Calculated properties

r²SCAN+rVV10 predicts that Sr2MgAs2 (Cmc21) has a percent a-axis strain at 1% volumetric strain of 0.23, a Δb/b (%) per 1% ΔV/V of 0.31 and a percent change in lattice parameter c per 1% change in volume of 0.45.
r2SCAN predicts that Au2In3Sr2 (No. 12) has a CIELAB lightness L* of 84, a CIELAB a* of -1, a b* (CIELAB color) of 3 and a C* of 3.
r2SCAN gives AgSc6Te2 (No. 62) a logarithmic volume derivative of the magnetic moment of 3.48 and a bulk modulus of 71.3 GPa.
r2SCAN predicts that La8PdSn2 (C2/m) has an ε2^inter(0.5 eV) of 77, an ε2^inter(0.75 eV) of 55, an ε2^inter(1 eV) of 42, an ε2^inter(1.25 eV) of 33, an ε2^inter(1.5 eV) of 26 and an ε2^inter(2 eV) of 19.
PBEsol gives ordered Sr2TeBr0.5Cl1.5 (No. 8) a computed VBM–CBM gap of 2.88 eV.
r2SCAN predicts that Co3FeNi3 (No. 176) has a mean atomic volume of 10.7 Å^3/atom.
r2SCAN predicts that Al2V (No. 141) has a modulus of rigidity (G) of 90 GPa and a Young's modulus of elasticity of 221 GPa.
r²SCAN shifted to the HSE06 gap predicts that F5FrPb (No. 74) has a n∞ of 1.52, an electronic part of the relative permittivity (εel) of 2.30, a n at 589 nm of 1.54, a static electronic birefringence of 0.044, an optical anisotropy Δn (589 nm) of 0.049 and an Abbe number of 39.
r2SCAN gives As2S3SnY6 (No. 12) an ε2^inter(3 eV) of 7.4 and an ε2^inter(5 eV) of 7.1.
r2SCAN predicts that Hf3Cu2Ga4 (C2/m) has a density of states at the Fermi energy of 0.37 per eV per atom.
HSE06 + spin-orbit coupling gives electrons in Ag2IF·H2O (P21) a Seebeck coefficient at 600 K and a carrier concentration of 1e+18 cm⁻³ of -424 uV/K, a Seebeck coefficient at 600 K and a carrier concentration of 1e+19 cm⁻³ of -232 uV/K and a Seebeck coefficient at 600 K and a carrier concentration of 1e+20 cm⁻³ of -82 uV/K.
r2SCAN predicts that CoCu2Ni2 (No. 164) (remark: metallic, and in good metals electrons carry most of the heat) has a bulk/shear modulus ratio of 2.46, a longitudinal sound velocity of 5.72 km s⁻¹, a shear-wave speed cs of 2.94 km s⁻¹, an average speed of sound of 3.29 km s⁻¹, a Debye temperature TD of 442 K and a minimum lattice thermal conductivity κ_min of 1.3 W/m-K.
HSEsol+SOC gives ordered In0.125Ga0.875Se0.75S0.25 (No. 156) (ε_[11-20] = +2%, uniaxial) a computed minimum direct energy gap of 1.465 eV.
r2SCAN predicts that Sc4Co2Sn5 (P2/m) has an avg. Bader vol. (Sc) of 11.8 Å3, an avg. Bader vol. (Co) of 19.0 Å3 and an avg. Bader vol. (Sn) of 28.2 Å3.
LDA gives a freestanding sheet of S4Sb6Se2Te3 (No. 8) (2-layer slab) (remark: doubtful) a VBM depth below vacuum of 4.97 eV.
r²SCAN+rVV10 gives the ordered CdTe0.25Se0.75(210) surface (No. 215) (half a plane of Se termination above Cd) a filled surface-state level above Ev of 0.83 eV and a mean of the two principal surface stresses (tension positive) of 0.2 N/m.